DFT results

1. Sc₂CoSi₂ [C2/m]: r²SCAN maximum ρλ over the transport axes 43.8 ×10⁻¹⁶ Ω m², transport spin polarization Pt 12 %
2. Ca₆AuIn₂ [P4₂/mnm]: r²SCAN maximum ρλ over the transport axes 89.3 ×10⁻¹⁶ Ω m²
3. DyFe₂Si₂ [I4/mmm]: r²SCAN maximum ρλ over the transport axes 26.1 ×10⁻¹⁶ Ω m², transport spin polarization Pt 87 %
4. LaRu₂B₂ [I4/mmm]: r²SCAN maximum ρλ over the transport axes 41.5 ×10⁻¹⁶ Ω m²
5. La₂Mg₃In₄ [Cmce]: r²SCAN maximum ρλ over the transport axes 34.0 ×10⁻¹⁶ Ω m²
6. Rb₂Pd₂Hg [R3̄m]: r²SCAN+rVV10 maximum ρλ over the transport axes 46.0 ×10⁻¹⁶ Ω m², transport spin polarization Pt -12 %
7. Nb₅Te [Cmmm]: r²SCAN maximum ρλ over the transport axes 16.7 ×10⁻¹⁶ Ω m²
8. Mg₁₄HfZn [Amm2]: r²SCAN maximum ρλ over the transport axes 27.2 ×10⁻¹⁶ Ω m²
9. Ca₂Pt₂ZnIn₃ [Cm]: r²SCAN maximum ρλ over the transport axes 24.9 ×10⁻¹⁶ Ω m²
10. GdTl [P4/mmm]: r²SCAN maximum ρλ over the transport axes 65.1 ×10⁻¹⁶ Ω m²
11. ScFeGe [P4/nmm]: r²SCAN maximum ρλ over the transport axes 188 ×10⁻¹⁶ Ω m²
12. ScIr6Al5 [Immm]: r²SCAN maximum ρλ over the transport axes 34.3 ×10⁻¹⁶ Ω m²